DFT results

compound & symmetry & theory & incompressibility [GPa] \\
\hline
Ti3AlN & Cmcm & SevenNet-0 (machine-learned potential) & 130 \\
Cu2Si & Immm & r2SCAN & 148 \\
monoclinic YBi2InO6 & P2_1/c & r2SCAN & 135 \\
rhombohedral Sr3Pd7In2 & R-3m & r2SCAN & 87 \\
tetragonal La14InSn & P4/mmm & r2SCAN & 29 \\
Ba3La2V5O15 & P4/mmm & r2SCAN & 173 \\
tetragonal PdCu2Al & P4/mmm & PET-OMAD-S (machine-learned potential) & 153 \\
rhombohedral KPrO2 & R-3m & r2SCAN & 75 \\
orthorhombic CoRuP & Pnma & r2SCAN & 254 \\
rhombohedral Nb3W2 & R-3m & PBEsol & 233 \\
orthorhombic SnSi7 & Amm2 & r2SCAN & 86 \\
tetragonal Sc2TiAlO & P4/mmm & r2SCAN & 115 \\